At the r2SCAN level, Eu$_{3}$STe$_{2}$ (space group P$\bar{3}$m1, No. 164) shows a unit cell volume (6 atoms) of 190.0 Å³.